r2SCAN predicts that pseudobrookite-type aluminum titanate has an elastic compliance S11 at 0 K of 4.14 1/TPa, an elastic compliance S22 at 0 K of 3.48 1/TPa, an elastic compliance S33 at 0 K of 4.53 1/TPa, an elastic compliance S12 at 0 K of -1.24 1/TPa, an elastic compliance S13 at 0 K of -1.93 1/TPa and an elastic compliance S23 at 0 K of -0.31 1/TPa. r2SCAN predicts that Al4C5Zr2 [R-3m, #166] has a combined compliance S11 + S12 (0 K) of 2.13 1/TPa, an elastic compliance S13 at 0 K of -0.43 1/TPa and an elastic compliance S33 at 0 K of 2.76 1/TPa.